Calculated properties

We ran DFT (PBEsol) on tetragonal GeS₂ in No. 122 and found that its volume of the unit cell is 280.5 Å³ and its number of atoms in the cell is 12.

We ran PET-OMat (a learned potential that was trained on PBE), at its own relaxed structure and not DFT's on HoAu₃ in No. 59 and found that its volume of the unit cell is 159.4 Å³ and its number of atoms in the cell is 8.

When Ga₂AlP₂As in No. 119 is calculated with SCAN, the volume of the unit cell is 254.8 Å³ and the number of atoms in the cell is 12.

When Y3PtAl3Sn2 in P-62m is calculated with MS2, the volume of the unit cell is 195.0 Å³ and the number of atoms in the cell is 9.

When In₅AlN₃As₃ in No. 156 is calculated with PET-OMat-S (machine-learned potential), the volume of the unit cell (12 atoms) is 255.2 Å³.

We ran r2SCAN meta-GGA on SrTaO₃ in No. 74 and found that its volume of the unit cell is 261.4 Å³, its number of formula units Z is 4 and its volume per atom is 13.07 Å³.

When ZrTaGe₂Si₂ in No. 5 is calculated with DFT (PBEsol), the volume of the unit cell is 190.5 Å³ and the number of atoms in the cell is 12.

We ran DFT (PBEsol) on Mg5Al14Si5P24 in P1 and found that its volume of the unit cell is 988.8 Å³ and its number of formula units Z is 1.